Computed values

Within r2SCAN meta-GGA, tetragonal lanthanum dichloride (LaCl2) [I4/mmm] is found to have a crystallographic density Dx of 4.42 g cm⁻³, an energy relative to competing phases of 54 meV/atom, an E_coh of 4.61 eV atom⁻¹ and a density of states at the Fermi level of 0.30 per eV per atom.

orthorhombic Nd2PdGe6 [Amm2] was studied in r2SCAN meta-GGA, where its crystallographic density Dx equals 7.25 g cm⁻³ and its density of states at the Fermi level equals 0.25 per eV per atom.

tetragonal BaLa2CoS5 [I4/mcm] was studied in r2SCAN meta-GGA, where its crystallographic density Dx equals 4.86 g cm⁻³, its energy relative to competing phases equals -22 meV/atom and its E_coh equals 5.35 eV atom⁻¹.

Within rev-vdW-DF2, LaBiOS2 [P21/m] is found to have a crystallographic density Dx of 6.21 g cm⁻³ and an energy relative to competing phases of 1 meV/atom.

monoclinic Cd5(BO3)3F [Cm] was studied in r2SCAN meta-GGA, where its crystallographic density Dx equals 5.82 g cm⁻³, its energy relative to competing phases equals 1 meV/atom and its E_coh equals 4.77 eV atom⁻¹.

Within r2SCAN meta-GGA, tetragonal TlAgTe2 [I-42d] is found to have a crystallographic density Dx of 6.68 g cm⁻³, an energy relative to competing phases of 29 meV/atom and a density of states at the Fermi level of 0.01 per eV per atom.

hexagonal Zr3Nb2Zn3 [P63/mcm] was studied in DFT (PBE), where its crystallographic density Dx equals 7.33 g cm⁻³, its energy relative to competing phases equals 54 meV/atom, its E_coh equals 4.65 eV atom⁻¹ and its density of states at the Fermi level equals 0.75 per eV per atom.

NaFe2As2 [Pm] was studied in r2SCAN meta-GGA, where its crystallographic density Dx equals 4.75 g cm⁻³, its E_coh equals 3.50 eV atom⁻¹ and its density of states at the Fermi level equals 0.28 per eV per atom.

CuZn2BS4 [I-42m] was studied in DFT (PBE), where its crystallographic density Dx equals 4.04 g cm⁻³, its energy relative to competing phases equals 19 meV/atom and its E_coh equals 3.59 eV atom⁻¹.

Rh2AgH2 [I4/mmm] was studied in r2SCAN meta-GGA, where its crystallographic density Dx equals 10.51 g cm⁻³, its E_coh equals 3.60 eV atom⁻¹ and its density of states at the Fermi level equals 0.554 per eV per atom.

Within r2SCAN meta-GGA, MnZrO3 [R3c] is found to have a crystallographic density Dx of 5.32 g cm⁻³, an energy relative to competing phases of 42 meV/atom and an E_coh of 6.45 eV atom⁻¹.

Within r2SCAN meta-GGA, CsGdPt6Be2 [P6/mmm] is found to have a crystallographic density Dx of 11.16 g cm⁻³, an E_coh of 5.33 eV atom⁻¹ and a density of states at the Fermi level of 0.30 per eV per atom.

orthorhombic sodium manganese trifluoride (NaMnF3) [Fdd2] was studied in r2SCAN+U, where its crystallographic density Dx equals 3.14 g cm⁻³ and its energy relative to competing phases equals 66 meV/atom. Experiment gives NaMnF3 (Pnma) a density of 3.492 g/cm³ (X-ray density).

Within DFT (PBEsol), rocksalt tin arsenide is found to have a crystallographic density Dx of 6.914 g cm⁻³, an average nearest-neighbour interatomic distance of 2.854 Å, a unit-cell edge length a of 5.708 Å and an average of the 6 shortest interatomic distances from the As site of 2.854 Å. When SnAs (Fm-3m) is measured, a = 5.72 Å (rock-salt).

Within r2SCAN+rVV10, orthorhombic CsPd4Sb2 [Cmmm] is found to have a crystallographic density Dx of 7.86 g cm⁻³, an energy relative to competing phases of 102 meV/atom, an E_coh of 3.85 eV atom⁻¹ and a density of states at the Fermi level of 0.56 per eV per atom.

Within r2SCAN+U, tetragonal KLiTiF6 [P4/nmm] (NSP calculation) is found to have a crystallographic density Dx of 2.77 g cm⁻³.

Within r2SCAN meta-GGA, trigonal ErScWO6 [P312] is found to have a crystallographic density Dx of 7.60 g cm⁻³.

delafossite copper gallium oxide was studied in r2SCAN+rVV10, where its crystallographic density Dx equals 6.36 g cm⁻³, its energy relative to competing phases equals -12 meV/atom and its E_coh equals 4.77 eV atom⁻¹. Experiment gives it a density of 6.034 g/cm³ (X-ray).

hexagonal Y2Ga2AlSi [P-6m2] was studied in r2SCAN meta-GGA, where its crystallographic density Dx equals 5.04 g cm⁻³, its energy relative to competing phases equals -3 meV/atom, its E_coh equals 4.42 eV atom⁻¹ and its density of states at the Fermi level equals 0.31 per eV per atom.

trigonal LiRhTe2 [P-3m1] was studied in r2SCAN+rVV10, where its crystallographic density Dx equals 7.08 g cm⁻³, its energy relative to competing phases equals 34 meV/atom, its E_coh equals 3.80 eV atom⁻¹ and its density of states at the Fermi level equals 0.23 per eV per atom.

orthorhombic RuVO5 [Imma] was studied in r2SCAN+U, where its crystallographic density Dx equals 3.91 g cm⁻³ and its energy relative to competing phases equals 57 meV/atom.

Within DFT (PBE), Na3NbSe4 [P-43m] is found to have a crystallographic density Dx of 2.14 g cm⁻³ and an E_coh of 3.56 eV atom⁻¹.

tetragonal OsGa3 [P42/mnm] was studied in r2SCAN meta-GGA, where its crystallographic density Dx equals 9.30 g cm⁻³, its energy relative to competing phases equals -143 meV/atom and its E_coh equals 4.45 eV atom⁻¹.

orthorhombic Mn2Ir [Cmcm] was studied in r2SCAN meta-GGA, where its crystallographic density Dx equals 12.10 g cm⁻³, its energy relative to competing phases equals -9 meV/atom, its E_coh equals 4.93 eV atom⁻¹ and its density of states at the Fermi level equals 0.45 per eV per atom.